{"compound": "monoclinic MgGdSc2Pt2", "space_group": "C2/m", "method": "r2SCAN", "unit-cell volume (Z = 2) [Å³]": 248.1, "volume per atom [Å³]": 20.67}
{"compound": "tetragonal Ca2AgInTe4", "space_group": "I-42m", "method": "PBEsol", "unit-cell volume [Å³]": 605.2, "number of atoms in the cell": 16}
{"compound": "hexagonal Sc3In", "space_group": "P63/mmc", "method": "PBE", "unit-cell volume [Å³]": 186.3, "number of atoms in the cell": 8, "volume per atom [Å³]": 23.29}
{"compound": "trigonal Cs2SnCl6 (cesium hexachlorostannate)", "space_group": "P-3m1", "method": "r2SCAN", "unit-cell volume [Å³]": 283.2, "number of formula units Z": 1}
{"compound": "cubic NaLaHf2O6", "space_group": "Fm-3m", "method": "PBEsol", "unit-cell volume (40 atoms) [Å³]": 533.0}
{"compound": "ScGaAlN3", "space_group": "P3m1", "method": "PBE", "unit-cell volume (Z = 1) [Å³]": 59.62}
{"compound": "trigonal Cu6AsP2", "space_group": "P-3m1", "method": "r2SCAN+rVV10", "unit-cell volume [Å³]": 124.6, "number of formula units Z": 1}
{"compound": "trigonal SrIrRhSe6", "space_group": "P312", "method": "MACE-MPA-0 (machine-learned potential)", "unit-cell volume [Å³]": 216.6, "number of atoms in the cell": 9}
{"compound": "tetragonal Pd2Te", "space_group": "I4/mmm", "method": "r2SCAN", "unit-cell volume [Å³]": 107.3, "number of atoms in the cell": 6, "volume per atom [Å³]": 17.89}
{"compound": "SiSb", "space_group": "Fm-3m", "method": "PBEsol", "unit-cell volume [Å³]": 174.7, "number of atoms in the cell": 8}
{"compound": "AlB2-type hafnium diboride", "method": "PBEsol", "unit-cell volume (3 atoms) [Å³]": 29.27}
{"compound": "Mg3FeO4", "space_group": "Cmmm", "method": "r2SCAN+rVV10", "remark": "not the ground state", "unit-cell volume (Z = 2) [Å³]": 150.9}
{"compound": "tetragonal BiNbO4 (bismuth niobate)", "space_group": "I41/amd", "method": "HSE06", "unit-cell volume (Z = 4) [Å³]": 374.4}
{"compound": "monoclinic Sc2GaN3", "space_group": "C2/m", "method": "PET-OMat-S (machine-learned potential)", "unit-cell volume (24 atoms) [Å³]": 264.3, "volume per atom [Å³]": 11.01}
{"compound": "orthorhombic TaW3Se8", "space_group": "Pmm2", "method": "GFN1-xTB (tight binding)", "unit-cell volume (Z = 1) [Å³]": 222.3}
{"compound": "rhombohedral BS (boron monosulfide)", "space_group": "R-3", "method": "r2SCAN", "unit-cell volume (hexagonal axes, Z = 24) [Å³]": 691.2}
{"compound": "B3NP2", "space_group": "Imm2", "method": "PET-OMat-S (machine-learned potential)", "unit-cell volume (Z = 2) [Å³]": 116.0, "volume per atom [Å³]": 9.666}
{"compound": "Zr4MoN4", "space_group": "I4/m", "method": "PBEsol", "unit-cell volume [Å³]": 224.3, "number of atoms in the cell": 18, "volume per atom [Å³]": 12.46}
{"compound": "rhombohedral RbLuF4", "space_group": "R-3m", "method": "PBEsol", "remark": "doubtful", "unit-cell volume (hexagonal axes, Z = 3) [Å³]": 285.3}
{"compound": "monoclinic CsRb4SnP3", "space_group": "P21/c", "method": "r2SCAN+rVV10", "unit-cell volume [Å³]": 1219, "number of atoms in the cell": 36, "volume per atom [Å³]": 33.85}
{"compound": "inverse Heusler Mn2NiGa", "space_group": "F-43m", "method": "HSE06", "unit-cell volume (16 atoms) [Å³]": 225.7, "volume per atom [Å³]": 14.10}
{"compound": "trigonal RbLiHfF6", "space_group": "P312", "method": "HSE06", "unit-cell volume [Å³]": 156.5, "number of atoms in the cell": 9}
{"compound": "cubic Se (selenium)", "space_group": "Pm-3m", "method": "LDA", "unit-cell volume (1 atom) [Å³]": 21.20}
{"compound": "monoclinic TaTi2Ge2Si4", "space_group": "P2", "method": "PBE", "unit-cell volume (Z = 1) [Å³]": 134.5, "volume per atom [Å³]": 14.94}